Simulation summary

α-NbO2
functional: r2SCAN meta-GGA
per-atom electron population of the occupied Nb(4d) states: 2.8
band center ε_4d − E_VBM of occupied Nb states: -4.47 eV
per-atom electron population of the occupied O(2p) states: 4.9
band center ε_2p − E_VBM of occupied O states: -5.02 eV

Sc2AuAs (#63)
functional: r2SCAN meta-GGA
per-atom electron population of the occupied As(4p) states: 4.1
occupied As 4p band center relative to the Fermi level: -2.84 eV